Simulation summary

compound	symmetry	functional	result
orthorhombic K2Na2Sb2F10·3H2O	Cmcm	r²SCAN	unit-cell volume (100 atoms) 1262 Å³
hexagonal AsCdNa	P-6m2	mBEEF	volume of the conventional unit cell (Z = 1) 77.79 Å³; volume per atom 25.93 Å³